DFT results

We ran HSE06 on Au2FeGeSe4 in Pmn21 (remark: not the ground state) and found that its net magnetic moment is 4.00 μB/formula unit.